Calculated properties

Within r2SCAN meta-GGA, V3W in Fm-3m is found to have a unit cell volume (16 atoms) of 222.0 Å³.
body-centered tetragonal Sn in I4/mmm was studied in DFT-LDA, where its unit cell volume equals 51.77 Å³ and its number of atoms in the cell equals 2.
NbTeSeI2 in C2/m was studied in r2SCAN+D4, where its unit cell volume (20 atoms) equals 647.0 Å³.
Within r2SCAN meta-GGA, RbTlSeO3 in P-3 is found to have a unit cell volume (12 atoms) of 253.7 Å³.
Within r2SCAN meta-GGA, CaMg2 in Fd-3m is found to have a unit cell volume (24 atoms) of 679.2 Å³.
VPtB in Cmcm was studied in r2SCAN meta-GGA, where its unit cell volume (12 atoms) equals 134.3 Å³.
Hg5S3Se2 in I-4m2 was studied in r2SCAN meta-GGA, where its unit cell volume equals 550.7 Å³, its number of formula units Z equals 2 and its volume per atom equals 27.54 Å³.
Within N12, Ti6TaMoGe4 in C2/m is found to have a unit cell volume (Z = 2) of 366.6 Å³.
Within RPBE, LaBiAl2O6 in Fm-3m is found to have a unit cell volume (Z = 4) of 452.5 Å³.
CaVPt2Sn in I-4m2 was studied in r2SCAN+SOC, where its unit cell volume equals 199.3 Å³ and its number of formula units Z equals 2.
BaHfP2 in C2/m was studied in GGA-PBEsol, where its unit cell volume equals 188.2 Å³ and its number of formula units Z equals 2.
PtICl in R-3m was studied in r2SCAN+rVV10, where its unit cell volume (hexagonal axes) equals 1541 Å³ and its number of formula units Z equals 18.
MnCuFeGe3 in Imma was studied in r2SCAN meta-GGA, where its unit cell volume equals 365.4 Å³ and its number of formula units Z equals 4.
Within MACE-MPA-0 (machine-learned potential), NiRu2Si2 in Pmma is found to have a unit cell volume of 136.8 Å³, a number of formula units Z of 2 and a volume per atom of 13.68 Å³.
Within GGA-PBE, Ti2O3 in P-31c is found to have a unit cell volume (20 atoms) of 219.1 Å³.
Within SevenNet-0 (machine-learned potential), Ti6WIr5 in Cmmm (remark: doubtful: it relaxed to a cell whose proportions differ from the given one's by over 8%) is found to have a unit cell volume (24 atoms) of 366.1 Å³.
Within r2SCAN meta-GGA, SrYGaTe4 in P2/c is found to have a unit cell volume (14 atoms) of 496.9 Å³ and a volume per atom of 35.49 Å³.
Within r2SCAN+D4, YMoBr6 in P321 is found to have a unit cell volume (16 atoms) of 481.1 Å³.
CsKLu2O4 in P2/m was studied in r2SCAN+rVV10, where its unit cell volume equals 130.8 Å³ and its number of atoms in the cell equals 8.
Within r2SCAN meta-GGA, Ti2Pt2AlSb in P-4m2 is found to have a unit cell volume (Z = 1) of 112.7 Å³.
Within PET-MAD-S 1.6 (machine-learned potential), Sr3Hg2Ge2 in Immm is found to have a unit cell volume (14 atoms) of 413.6 Å³ and a volume per atom of 29.54 Å³.
Within r2SCAN meta-GGA, Fr2Rb2Ag4Te3Se in Cm is found to have a unit cell volume of 852.8 Å³ and a number of atoms in the cell of 24.
Within rigid-ion Morse (force field), Mg4ZnO5 in C2/m is found to have a unit cell volume (20 atoms) of 188.6 Å³ and a volume per atom of 9.431 Å³.
Within GGA-PBE, Be in P63/mmc is found to have a unit cell volume (2 atoms) of 16.04 Å³ and a volume per atom of 8.020 Å³.